Calculated properties

| crystal | space group | method | result |
|---|---|---|---|
| Mn4GaAl3 | Pmmm | r2SCAN | net moment 0.0 μB per atom |
| ZnGeP2(110)/CaCN2(01-12) heterojunction | - | r²SCAN+rVV10 with HSE06 band edges | valence offset (film less substrate) 2.16 eV; conduction offset (film less substrate) -0.827 eV |